Computed values

formula & space group & method & single-crystal elastic constant C11 [GPa] & single-crystal elastic constant C12 [GPa] & single-crystal elastic constant C13 [GPa] & single-crystal elastic constant C22 [GPa] & single-crystal elastic constant C23 [GPa] & single-crystal elastic constant C33 [GPa] \\
\hline
orthorhombic BaSr2MnS4 (barium strontium manganese sulfide) & Cmcm & r²SCAN+rVV10 & 96.9 & 38.0 & 25.2 & 81.1 & 32.0 & 83.7 \\